Compound & Symmetry & Functional & Result \\
\hline
monoclinic SrPtBr$_6$ & C2/c, #15 & r2SCAN+rVV10 & strontium electric field gradient (V$_{zz}$) 3.09 ×10²¹ V/m²; asymmetry parameter of the electric field gradient at Sr 0.39; Sr quadrupolar coupling magnitude 22.8 MHz; highest nuclear quadrupole resonance frequency of strontium 3.75 MHz \\
tetragonal CaY$_4$Al$_5$ & P4/mmm, #123 & r2SCAN & calcium electric field gradient (V$_{zz}$) -0.50 ×10²¹ V/m²; asymmetry parameter of the electric field gradient at Ca 0.00; Ca quadrupolar coupling magnitude 0.492 MHz; highest nuclear quadrupole resonance frequency of calcium 0.105 MHz \\
triclinic C$_{15}$H$_{13}$ClN$_4$O$_4$ & P$\bar{1}$, #2 & r2SCAN+rVV10 & chlorine electric field gradient (V$_{zz}$) 0.88 ×10²¹ V/m²; asymmetry parameter of the electric field gradient at Cl 0.36; Cl quadrupolar coupling magnitude 1.74 MHz; highest nuclear quadrupole resonance frequency of chlorine 0.889 MHz \\
orthorhombic LaCuAsP & Imm2, #44 & r2SCAN & phosphorus electric field gradient (V$_{zz}$) 10.1 ×10²¹ V/m²; asymmetry parameter of the electric field gradient at P 0.59 \\
tetragonal Pd$_5$InSn & P4/mmm, #123 & r2SCAN & indium electric field gradient (V$_{zz}$) -2.49 ×10²¹ V/m²; asymmetry parameter of the electric field gradient at In 0.00; In quadrupolar coupling magnitude 46.5 MHz; highest nuclear quadrupole resonance frequency of indium 7.76 MHz; tin electric field gradient (V$_{zz}$) -6.84 ×10²¹ V/m²; asymmetry parameter of the electric field gradient at Sn 0.00 \\
ThRb$_{2}$I$_{5}$Cl & I4mm, No. 107 & r2SCAN+rVV10 & rubidium electric field gradient (V$_{zz}$) 0.62 ×10²¹ V/m²; asymmetry parameter of the electric field gradient at Rb 0.28; Rb quadrupolar coupling magnitude 2.00 MHz; highest nuclear quadrupole resonance frequency of rubidium 1.01 MHz; thorium electric field gradient (V$_{zz}$) -17.3 ×10²¹ V/m²; asymmetry parameter of the electric field gradient at Th 0.00 \\
orthorhombic Ni$_2$PtP & Cmcm, #63 & r2SCAN & nickel electric field gradient (V$_{zz}$) -3.31 ×10²¹ V/m²; asymmetry parameter of the electric field gradient at Ni 0.26; Ni quadrupolar coupling magnitude 13.0 MHz; highest nuclear quadrupole resonance frequency of nickel 6.56 MHz; phosphorus electric field gradient (V$_{zz}$) -2.39 ×10²¹ V/m²; asymmetry parameter of the electric field gradient at P 0.83 \\
monoclinic BaAu$_2$Al$_3$ & C2/m, #12 & r2SCAN & barium electric field gradient (V$_{zz}$) -4.90 ×10²¹ V/m²; asymmetry parameter of the electric field gradient at Ba 0.59; Ba quadrupolar coupling magnitude 28.0 MHz; highest nuclear quadrupole resonance frequency of barium 14.8 MHz \\
monoclinic Li$_4$GeIrO$_6$ & C2, #5 & r2SCAN & germanium electric field gradient (V$_{zz}$) 1.93 ×10²¹ V/m²; asymmetry parameter of the electric field gradient at Ge 0.44; Ge quadrupolar coupling magnitude 9.14 MHz; highest nuclear quadrupole resonance frequency of germanium 1.50 MHz \\
orthorhombic FeNiAu & Imm2, #44 & r2SCAN & iron electric field gradient (V$_{zz}$) -1.56 ×10²¹ V/m²; nickel electric field gradient (V$_{zz}$) 1.49 ×10²¹ V/m²; Ni quadrupolar coupling magnitude 5.85 MHz; highest nuclear quadrupole resonance frequency of nickel 2.93 MHz \\
TiNbAl & Pnma & r2SCAN & titanium electric field gradient (V$_{zz}$) -2.22 ×10²¹ V/m²; asymmetry parameter of the electric field gradient at Ti 0.13; Ti quadrupolar coupling magnitude 13.2 MHz; highest nuclear quadrupole resonance frequency of titanium 2.83 MHz; niobium electric field gradient (V$_{zz}$) 1.58 ×10²¹ V/m²; asymmetry parameter of the electric field gradient at Nb 0.40 \\
AgNpO4 & P21/c & r2SCAN & silver electric field gradient (V$_{zz}$) 8.76 ×10²¹ V/m²; asymmetry parameter of the electric field gradient at Ag 0.25 \\
hexagonal FeRh$_3$ & P6$_3$/mmc, #194 & r2SCAN & iron electric field gradient (V$_{zz}$) 0.31 ×10²¹ V/m²; asymmetry parameter of the electric field gradient at Fe 0.99; rhodium electric field gradient (V$_{zz}$) -1.01 ×10²¹ V/m²; asymmetry parameter of the electric field gradient at Rh 0.69 \\
monoclinic Ca$_2$NiFeO$_6$ & C2/m, #12 & r2SCAN+U & calcium electric field gradient (V$_{zz}$) -2.00 ×10²¹ V/m²; asymmetry parameter of the electric field gradient at Ca 0.45; Ca quadrupolar coupling magnitude 1.97 MHz; highest nuclear quadrupole resonance frequency of calcium 0.413 MHz; nickel electric field gradient (V$_{zz}$) -0.41 ×10²¹ V/m²; asymmetry parameter of the electric field gradient at Ni 0.36 \\
monoclinic Fe$_5$O$_2$F$_8$ & P2$_1$/c, #14 & r2SCAN+U & oxygen electric field gradient (V$_{zz}$) -3.62 ×10²¹ V/m²; asymmetry parameter of the electric field gradient at O 0.34; O quadrupolar coupling magnitude 2.24 MHz; highest nuclear quadrupole resonance frequency of oxygen 0.657 MHz \\
E-Mg$_3$Cr$_2$Al$_{18}$ & - & r2SCAN & chromium electric field gradient (V$_{zz}$) -1.53 ×10²¹ V/m²; asymmetry parameter of the electric field gradient at Cr 0.00; Cr quadrupolar coupling magnitude 5.54 MHz; highest nuclear quadrupole resonance frequency of chromium 2.77 MHz \\
tetragonal SrPd$_4$Sn$_2$ & P4$_2$/mnm, #136 & r2SCAN & strontium electric field gradient (V$_{zz}$) -1.49 ×10²¹ V/m²; asymmetry parameter of the electric field gradient at Sr 0.59; Sr quadrupolar coupling magnitude 11.0 MHz; highest nuclear quadrupole resonance frequency of strontium 1.78 MHz; palladium electric field gradient (V$_{zz}$) -3.17 ×10²¹ V/m²; asymmetry parameter of the electric field gradient at Pd 0.13 \\
tetragonal Ca$_2$CoAuN & P4/mmm, #123 & r2SCAN & calcium electric field gradient (V$_{zz}$) -4.41 ×10²¹ V/m²; asymmetry parameter of the electric field gradient at Ca 0.10; Ca quadrupolar coupling magnitude 4.35 MHz; highest nuclear quadrupole resonance frequency of calcium 0.931 MHz; asymmetry parameter of the electric field gradient at Co 0.00 \\
Mg3Ga3Sn & P63/m & r2SCAN & magnesium electric field gradient (V$_{zz}$) 0.13 ×10²¹ V/m²; asymmetry parameter of the electric field gradient at Mg 0.69; Mg quadrupolar coupling magnitude 0.624 MHz; highest nuclear quadrupole resonance frequency of magnesium 0.174 MHz; gallium electric field gradient (V$_{zz}$) 1.76 ×10²¹ V/m²; asymmetry parameter of the electric field gradient at Ga 0.80 \\
triclinic KSmHP$_3$O$_{10}$ & P$\bar{1}$, #2 & r2SCAN & potassium electric field gradient (V$_{zz}$) -2.16 ×10²¹ V/m²; asymmetry parameter of the electric field gradient at K 0.80; K quadrupolar coupling magnitude 3.14 MHz; highest nuclear quadrupole resonance frequency of potassium 1.73 MHz; hydrogen electric field gradient (V$_{zz}$) 2.33 ×10²¹ V/m²; asymmetry parameter of the electric field gradient at H 0.14 \\
orthorhombic Sr$_2$ScAlO$_5$ & Ima2, #46 & r2SCAN & strontium electric field gradient (V$_{zz}$) 6.30 ×10²¹ V/m²; asymmetry parameter of the electric field gradient at Sr 0.91; Sr quadrupolar coupling magnitude 46.4 MHz; highest nuclear quadrupole resonance frequency of strontium 7.19 MHz; scandium electric field gradient (V$_{zz}$) 6.41 ×10²¹ V/m²; asymmetry parameter of the electric field gradient at Sc 0.34 \\
monoclinic Sc$_6$NbAl$_3$ & P2$_1$/m, #11 & r2SCAN & niobium electric field gradient (V$_{zz}$) 3.07 ×10²¹ V/m²; asymmetry parameter of the electric field gradient at Nb 0.10; Nb quadrupolar coupling magnitude 23.7 MHz; highest nuclear quadrupole resonance frequency of niobium 3.95 MHz \\
triclinic C$_{11}$H$_{11}$ClN$_2$O$_3$ & P$\bar{1}$, #2 & r2SCAN+rVV10 & chlorine electric field gradient (V$_{zz}$) 37.7 ×10²¹ V/m²; asymmetry parameter of the electric field gradient at Cl 0.01; Cl quadrupolar coupling magnitude 74.5 MHz; highest nuclear quadrupole resonance frequency of chlorine 37.2 MHz \\
orthorhombic NbW$_2$Mo & Immm, #71 & r2SCAN & molybdenum electric field gradient (V$_{zz}$) 3.68 ×10²¹ V/m²; asymmetry parameter of the electric field gradient at Mo 0.52; Mo quadrupolar coupling magnitude 1.96 MHz; highest nuclear quadrupole resonance frequency of molybdenum 0.560 MHz \\
rhombohedral Ba$_2$MgC$_6$O$_6$N$_6$ & R$\bar{3}$, #148 & r2SCAN & barium electric field gradient (V$_{zz}$) 11.2 ×10²¹ V/m²; asymmetry parameter of the electric field gradient at Ba 0.00; Ba quadrupolar coupling magnitude 64.0 MHz; highest nuclear quadrupole resonance frequency of barium 32.0 MHz; magnesium electric field gradient (V$_{zz}$) -0.49 ×10²¹ V/m²; asymmetry parameter of the electric field gradient at Mg 0.00 \\
tetragonal Y$_2$PdZn$_4$Ga$_3$ & P$\bar{4}$m2, #115 & r2SCAN & yttrium electric field gradient (V$_{zz}$) 3.44 ×10²¹ V/m²; asymmetry parameter of the electric field gradient at Y 0.69; palladium electric field gradient (V$_{zz}$) -3.21 ×10²¹ V/m²; asymmetry parameter of the electric field gradient at Pd 0.00; Pd quadrupolar coupling magnitude 51.2 MHz; highest nuclear quadrupole resonance frequency of palladium 15.4 MHz \\
C16H12N8S2 & P-1 & r2SCAN+rVV10 & sulfur electric field gradient (V$_{zz}$) 15.5 ×10²¹ V/m²; asymmetry parameter of the electric field gradient at S 0.63; S quadrupolar coupling magnitude 26.0 MHz; highest nuclear quadrupole resonance frequency of sulfur 13.8 MHz \\
tetragonal CaHfZn & P4/nmm, #129 & r2SCAN & calcium electric field gradient (V$_{zz}$) -2.11 ×10²¹ V/m²; asymmetry parameter of the electric field gradient at Ca 0.00; Ca quadrupolar coupling magnitude 2.08 MHz; highest nuclear quadrupole resonance frequency of calcium 0.446 MHz; hafnium electric field gradient (V$_{zz}$) 18.5 ×10²¹ V/m²; asymmetry parameter of the electric field gradient at Hf 0.00 \\
CaOs4Si2 & Cmmm & r2SCAN & calcium electric field gradient (V$_{zz}$) -2.24 ×10²¹ V/m²; asymmetry parameter of the electric field gradient at Ca 0.08; Ca quadrupolar coupling magnitude 2.21 MHz; highest nuclear quadrupole resonance frequency of calcium 0.474 MHz \\
triclinic NbV$_6$W$_2$ & P$\bar{1}$, #2 & r2SCAN & niobium electric field gradient (V$_{zz}$) 1.85 ×10²¹ V/m²; asymmetry parameter of the electric field gradient at Nb 0.78; Nb quadrupolar coupling magnitude 14.3 MHz; highest nuclear quadrupole resonance frequency of niobium 2.26 MHz; tungsten electric field gradient (V$_{zz}$) -10.2 ×10²¹ V/m²; asymmetry parameter of the electric field gradient at W 0.49 \\
LiAl$_2$(OH)$_6$Br layered double hydroxide & - & r2SCAN+rVV10 & lithium electric field gradient (V$_{zz}$) 0.056 ×10²¹ V/m²; asymmetry parameter of the electric field gradient at Li 0.00; Li quadrupolar coupling magnitude 0.054 MHz; highest nuclear quadrupole resonance frequency of lithium 0.027 MHz; aluminum electric field gradient (V$_{zz}$) 0.144 ×10²¹ V/m²; asymmetry parameter of the electric field gradient at Al 0.00 \\
CsCrSnSe4 & Pm & r2SCAN+rVV10 & cesium electric field gradient (V$_{zz}$) -12.6 ×10²¹ V/m²; asymmetry parameter of the electric field gradient at Cs 0.56; Cs quadrupolar coupling magnitude 1.05 MHz; highest nuclear quadrupole resonance frequency of cesium 0.217 MHz; chromium electric field gradient (V$_{zz}$) -0.49 ×10²¹ V/m²; asymmetry parameter of the electric field gradient at Cr 0.89 \\